DFT-r2SCAN run on tetragonal RaNd₂FeO₅ in I4/mcm (remark: 4f moments left out; the magnetic order is undecided) finished: total spin moment per formula unit = 4.00 μB